Simulation summary

Ca5Ge2P6 [Pbam], absolute temperature 600 K | r2SCAN | median speed (heat carriers along the best direction) 2.0 km/s | median lifetime (heat carriers along the best direction) 2.4 ps
La2Hf2O5Te2 [I4/mmm], absolute temperature 600 K | r2SCAN+rVV10 | median speed (heat carriers along the best direction) 1.9 km/s | median lifetime (heat carriers along the best direction) 7.5 ps
α-dysprosium(III) sulfide, absolute temperature 600 K | r2SCAN | median speed (heat carriers along the worst direction) 1.8 km/s | median lifetime (heat carriers along the worst direction) 5.5 ps
monoclinic chromium(III) chloride, absolute temperature 600 K | r2SCAN+U+rVV10 | median speed (heat carriers along the best direction) 2.4 km/s | median lifetime (heat carriers along the best direction) 4.5 ps
Cu2ZnF8 [P2_1/c], absolute temperature 300 K | r2SCAN | median speed (heat carriers along the best direction) 1.7 km/s | median lifetime (heat carriers along the best direction) 5.8 ps
Cs2ThF6 [Immm], at 300 K | r2SCAN | median speed (heat carriers along the best direction) 1.8 km/s | median lifetime (heat carriers along the best direction) 4.6 ps
ZrOTe [P4/nmm], absolute temperature 300 K | r2SCAN+rVV10 | median speed (heat carriers along the worst direction) 1.6 km/s | median lifetime (heat carriers along the worst direction) 190 ps
CsSb(PO4)2 [P-3], absolute temperature 300 K | r2SCAN | median speed (heat carriers along the worst direction) 1.4 km/s | median lifetime (heat carriers along the worst direction) 9.2 ps
NbAu2 [P6/mmm], absolute temperature 600 K | r2SCAN (remark: These force constants put the top of the spectrum at 198 cm⁻¹, where frozen waves give 189, so the fit is doubtful) | median speed (heat carriers along the worst direction) 1.6 km/s | median lifetime (heat carriers along the worst direction) 5.1 ps
Sr4N2Se [Cmcm], absolute temperature 300 K | r2SCAN | median speed (heat carriers along the best direction) 1.7 km/s | median lifetime (heat carriers along the best direction) 1.7 ps
silicon monosulfide [Cmc2_1], absolute temperature 300 K | r2SCAN+rVV10 | median speed (heat carriers along the worst direction) 1.7 km/s | median lifetime (heat carriers along the worst direction) 30 ps
calcium zirconate [Cmcm], absolute temperature 300 K | r2SCAN | median speed (heat carriers along the worst direction) 2.4 km/s | median lifetime (heat carriers along the worst direction) 6.1 ps